AuCu3-type YSn3 (Pm-3m) / AM05 / mean Fermi velocity: 7.428 10⁵ m/s
HgBiP (P3m1) / DFT-LDA (remark: doubtful) / mean Fermi velocity: 8.561 10⁵ m/s
Ga₂CuRu (P4/mmm), on the lattice of RuIrGa2 / HSE06 hybrid DFT (remark: doubtful) / mean Fermi velocity: 8.742 10⁵ m/s
RuLu₂Ca (P4/mmm) / DFT-LDA (remark: doubtful) / mean Fermi velocity: 2.750 10⁵ m/s
PdSnBi2 (Cmmm), on the lattice of PdSnSb2 / r²SCAN+SOC (remark: doubtful) / mean Fermi velocity: 7.990 10⁵ m/s
HfN (P6₃/mmc), started as P63/mmc / HSE06 hybrid DFT (remark: doubtful) / mean Fermi velocity: 8.090 10⁵ m/s
AgLa₂ (I4/mmm) / HSE06 hybrid DFT / mean Fermi velocity: 3.093 10⁵ m/s
NbS (P6₃/mmc), started as wurtzite / DFT-LDA / mean Fermi velocity: 3.753 10⁵ m/s / energy relative to the NiAs type structure: 545.8 meV/atom
AlZr (P4/nmm), on the lattice of MgZr / r2SCAN meta-GGA / mean Fermi velocity: 3.217 10⁵ m/s / resistivity times mean free path, ρλ (in the basal plane): 12.65 10⁻¹⁶ Ω m²
CuRuZrSc (P4mm) / DFT-LDA (remark: doubtful) / mean Fermi velocity: 3.616 10⁵ m/s
AuNiAg₂ (P4/mmm), at 6 GPa / DFT (PBEsol) / mean Fermi velocity: 4.881 10⁵ m/s
MoZr (P4/nmm) / rev-vdW-DF2 (remark: doubtful) / mean Fermi velocity: 3.823 10⁵ m/s